Computed values

Crystal & Symmetry & Theory & Result \\
\hline
Sr₂CdBi₂ & Cmc2₁ & PET-MAD-S 1.6 (machine-learned potential) & cell volume 712.2 Å³; number of atoms in the cell 20 \\
sodium thallide & Pm3̄m & DFT (PBE) & cell volume (Z = 1) 56.92 Å³; volume per atom 28.46 Å³ \\
AsH & Ama2 & vdW-DF2 & cell volume (8 atoms) 157.4 Å³ \\
antiperovskite InCo₃N & - & MACE-MPA-0 (machine-learned potential) & cell volume 56.50 Å³; number of atoms in the cell 5 \\
CdZn₂O₃ & C2 & MACE-MPA-0 (machine-learned potential) & cell volume (24 atoms) 330.9 Å³ \\
Na₃AsSe₃ & R3c & SevenNet-l3i5+D3(BJ) (machine-learned potential) & cell volume (hexagonal axes) 1003 Å³; number of formula units Z 6 \\
RbCoInF₆ & C2/c & r2SCAN+U & cell volume (36 atoms) 622.4 Å³ \\
NdTbO3 & P3m1 & r2SCAN meta-GGA & cell volume 73.05 Å³; number of atoms in the cell 5 \\
potassium lanthanum tetrafluoride & P4/mmm & r2SCAN meta-GGA & cell volume (6 atoms) 102.7 Å³ \\
Hf₃Zr₃Si₃P₂Se & Cmcm & r2SCAN meta-GGA & cell volume (Z = 4) 870.7 Å³; volume per atom 18.14 Å³ \\
GeSiC2 & P-4m2 & PET-OMat-S+D3(BJ) (machine-learned potential) & cell volume (4 atoms) 44.22 Å³ \\
Mn₅SnCl₁₂ & C2/m & r2SCAN+U+rVV10 & cell volume (36 atoms) 859.7 Å³ \\
Rb₂PtC₂ & P3̄m1 & r2SCAN meta-GGA & cell volume (Z = 1) 131.6 Å³; volume per atom 26.33 Å³ \\
CuCoTiSe₄ & Imma & HSE06 hybrid DFT & cell volume 545.4 Å³; number of atoms in the cell 28 \\
BeZn₃S₄ & P4̄m2 & DFT (PBEsol) & cell volume (Z = 1) 143.0 Å³; volume per atom 17.88 Å³ \\
hexagonal Pd₂Ge & P6̄2m & DFT (PBEsol) & cell volume (9 atoms) 132.3 Å³ \\